Crystal	Space group	Case	Functional	N(E) within ~0.2 eV of EF [states/eV per atom]	Average electron speed at the Fermi level [10⁵ m/s]	Maximum site-projected spin moment [μB]
TaNi3	I4/mmm	on the lattice of TaGa3	DFT-LDA	0.515	3.591	0.000